DFT results

Calculations on AgRhLa2 (R3m) with DFT-r2SCAN yield a spectral reflectance R(λ) at 450 nm of 45 %, a spectral reflectance R(λ) at 550 nm of 48 %, a spectral reflectance R(λ) at 633 nm of 51 % and a spectral reflectance R(λ) at 650 nm of 51 %.
With DFT-r2SCAN, we obtain for Sn2Au2Ni (I41/amd) a spectral reflectance R(λ) at 450 nm of 56 %, a spectral reflectance R(λ) at 550 nm of 64 %, a spectral reflectance R(λ) at 633 nm of 70 % and a spectral reflectance R(λ) at 650 nm of 70 %.
Calculations on GaPt4Si (P4/mmm) with DFT-r2SCAN yield a spectral reflectance R(λ) at 450 nm of 54 %, a spectral reflectance R(λ) at 550 nm of 63 %, a spectral reflectance R(λ) at 633 nm of 63 % and a spectral reflectance R(λ) at 650 nm of 63 %.
Calculations on Al5Ag3La2 (Ibam) with DFT-r2SCAN yield a spectral reflectance R(λ) at 450 nm of 52 %, a spectral reflectance R(λ) at 550 nm of 51 %, a spectral reflectance R(λ) at 633 nm of 51 % and a spectral reflectance R(λ) at 650 nm of 50 %.
With DFT-r2SCAN, we obtain for HfRhAu2 (Pmmn) a spectral reflectance R(λ) at 450 nm of 53 %, a spectral reflectance R(λ) at 550 nm of 46 %, a spectral reflectance R(λ) at 633 nm of 48 % and a spectral reflectance R(λ) at 650 nm of 48 %.
Calculations on MgPt2Zn (I4/mmm) with DFT-r2SCAN yield a spectral reflectance R(λ) at 450 nm of 54 %, a spectral reflectance R(λ) at 550 nm of 58 %, a spectral reflectance R(λ) at 633 nm of 61 % and a spectral reflectance R(λ) at 650 nm of 61 %.
With DFT-r2SCAN, we obtain for PdCu3N (Pm-3m) a spectral reflectance R(λ) at 450 nm of 50 %, a spectral reflectance R(λ) at 550 nm of 49 %, a spectral reflectance R(λ) at 633 nm of 46 % and a spectral reflectance R(λ) at 650 nm of 45 %.
With DFT-r2SCAN, we obtain for Zn4Ag5Ca2 (Fmmm) a spectral reflectance R(λ) at 450 nm of 66 %, a spectral reflectance R(λ) at 550 nm of 77 %, a spectral reflectance R(λ) at 633 nm of 79 % and a spectral reflectance R(λ) at 650 nm of 78 %.
With DFT-r2SCAN, we obtain for ScRh2PdB (P4/mmm) a spectral reflectance R(λ) at 450 nm of 58 %, a spectral reflectance R(λ) at 550 nm of 61 %, a spectral reflectance R(λ) at 633 nm of 59 % and a spectral reflectance R(λ) at 650 nm of 58 %.
With DFT-r2SCAN, we obtain for PdNi4Ta (F-43m) a spectral reflectance R(λ) at 450 nm of 56 %, a spectral reflectance R(λ) at 550 nm of 58 %, a spectral reflectance R(λ) at 633 nm of 64 % and a spectral reflectance R(λ) at 650 nm of 65 %.
With DFT-r2SCAN, we obtain for Ga2CuPt4La (R-3m) a spectral reflectance R(λ) at 450 nm of 51 %, a spectral reflectance R(λ) at 550 nm of 57 %, a spectral reflectance R(λ) at 633 nm of 66 % and a spectral reflectance R(λ) at 650 nm of 66 %.
With r2SCAN+rVV10, we obtain for TiSm3Sb5 (P63/mcm) a spectral reflectance R(λ) at 450 nm of 49 %, a spectral reflectance R(λ) at 550 nm of 51 %, a spectral reflectance R(λ) at 633 nm of 54 % and a spectral reflectance R(λ) at 650 nm of 53 %.
With DFT-r2SCAN, we obtain for Zn3Pt2Sc (P6/mmm) a spectral reflectance R(λ) at 450 nm of 45 %, a spectral reflectance R(λ) at 550 nm of 41 %, a spectral reflectance R(λ) at 633 nm of 59 % and a spectral reflectance R(λ) at 650 nm of 61 %.
Calculations on Al2GaPt4Y (R-3m) with DFT-r2SCAN yield a spectral reflectance R(λ) at 450 nm of 55 %, a spectral reflectance R(λ) at 550 nm of 66 %, a spectral reflectance R(λ) at 633 nm of 67 % and a spectral reflectance R(λ) at 650 nm of 67 %.
With DFT-r2SCAN, we obtain for Zr3C2N (I4/mmm) a spectral reflectance R(λ) at 450 nm of 35 %, a spectral reflectance R(λ) at 550 nm of 31 %, a spectral reflectance R(λ) at 633 nm of 30 % and a spectral reflectance R(λ) at 650 nm of 30 %.
With DFT-r2SCAN, we obtain for InZn7Cu5 (Imm2) a spectral reflectance R(λ) at 450 nm of 79 %, a spectral reflectance R(λ) at 550 nm of 82 %, a spectral reflectance R(λ) at 633 nm of 82 % and a spectral reflectance R(λ) at 650 nm of 82 %.
Calculations on Al2Ru3Nb (P4/mmm) with DFT-r2SCAN yield a spectral reflectance R(λ) at 450 nm of 50 %, a spectral reflectance R(λ) at 550 nm of 53 %, a spectral reflectance R(λ) at 633 nm of 51 % and a spectral reflectance R(λ) at 650 nm of 50 %.
With DFT-r2SCAN, we obtain for Rb3Li2ZnF9 (P-3m1) a spectral reflectance R(λ) at 450 nm of 20 %, a spectral reflectance R(λ) at 550 nm of 5 %, a spectral reflectance R(λ) at 633 nm of 1 % and a spectral reflectance R(λ) at 650 nm of 1 %.
With DFT-r2SCAN, we obtain for Ag5F (Cm) a spectral reflectance R(λ) at 450 nm of 45 %, a spectral reflectance R(λ) at 550 nm of 56 %, a spectral reflectance R(λ) at 633 nm of 70 % and a spectral reflectance R(λ) at 650 nm of 71 %.
Calculations on CaYCuZn (P4mm) with DFT-r2SCAN yield a spectral reflectance R(λ) at 450 nm of 39 %, a spectral reflectance R(λ) at 550 nm of 41 %, a spectral reflectance R(λ) at 633 nm of 52 % and a spectral reflectance R(λ) at 650 nm of 56 %.
With DFT-r2SCAN, we obtain for AlGaZn (I4mm) a spectral reflectance R(λ) at 450 nm of 90 %, a spectral reflectance R(λ) at 550 nm of 89 %, a spectral reflectance R(λ) at 633 nm of 86 % and a spectral reflectance R(λ) at 650 nm of 85 %.
With DFT-r2SCAN, we obtain for GaIrFeV (F-43m) a spectral reflectance R(λ) at 450 nm of 55 %, a spectral reflectance R(λ) at 550 nm of 51 %, a spectral reflectance R(λ) at 633 nm of 57 % and a spectral reflectance R(λ) at 650 nm of 57 %.
Calculations on Au2Pd6Y (P42/mnm) with DFT-r2SCAN yield a spectral reflectance R(λ) at 450 nm of 46 %, a spectral reflectance R(λ) at 550 nm of 53 %, a spectral reflectance R(λ) at 633 nm of 54 % and a spectral reflectance R(λ) at 650 nm of 54 %.
With DFT-r2SCAN, we obtain for Sn3Pd2RhScY2 (Amm2) a spectral reflectance R(λ) at 450 nm of 47 %, a spectral reflectance R(λ) at 550 nm of 49 %, a spectral reflectance R(λ) at 633 nm of 48 % and a spectral reflectance R(λ) at 650 nm of 47 %.
With r2SCAN+rVV10, we obtain for SrBaSb (F-43m) a spectral reflectance R(λ) at 450 nm of 33 %, a spectral reflectance R(λ) at 550 nm of 24 %, a spectral reflectance R(λ) at 633 nm of 21 % and a spectral reflectance R(λ) at 650 nm of 20 %.
Calculations on AuNbB (Cmcm) with DFT-r2SCAN yield a spectral reflectance R(λ) at 450 nm of 45 %, a spectral reflectance R(λ) at 550 nm of 51 %, a spectral reflectance R(λ) at 633 nm of 52 % and a spectral reflectance R(λ) at 650 nm of 53 %.
Calculations on Zn5Ni4La2 (Fmmm) with DFT-r2SCAN yield a spectral reflectance R(λ) at 450 nm of 53 %, a spectral reflectance R(λ) at 550 nm of 50 %, a spectral reflectance R(λ) at 633 nm of 54 % and a spectral reflectance R(λ) at 650 nm of 55 %.
With r2SCAN+rVV10, we obtain for rock-salt HoTe (Fm-3m) a spectral reflectance R(λ) at 450 nm of 10 %, a spectral reflectance R(λ) at 550 nm of 32 %, a spectral reflectance R(λ) at 633 nm of 50 % and a spectral reflectance R(λ) at 650 nm of 53 %.
With r2SCAN+rVV10, we obtain for Y6GeTe3S2 (C2/m) a spectral reflectance R(λ) at 450 nm of 28 %, a spectral reflectance R(λ) at 550 nm of 30 %, a spectral reflectance R(λ) at 633 nm of 32 % and a spectral reflectance R(λ) at 650 nm of 32 %.
Calculations on Bi2AuBa4 (R-3m) with r2SCAN+rVV10 yield a spectral reflectance R(λ) at 450 nm of 50 %, a spectral reflectance R(λ) at 550 nm of 41 %, a spectral reflectance R(λ) at 633 nm of 34 % and a spectral reflectance R(λ) at 650 nm of 33 %.
With DFT-r2SCAN, we obtain for Ni8P2S (C2/m) a spectral reflectance R(λ) at 450 nm of 48 %, a spectral reflectance R(λ) at 550 nm of 56 %, a spectral reflectance R(λ) at 633 nm of 58 % and a spectral reflectance R(λ) at 650 nm of 58 %.
With DFT-r2SCAN, we obtain for Pd8P2S (C2/m) a spectral reflectance R(λ) at 450 nm of 47 %, a spectral reflectance R(λ) at 550 nm of 47 %, a spectral reflectance R(λ) at 633 nm of 51 % and a spectral reflectance R(λ) at 650 nm of 52 %.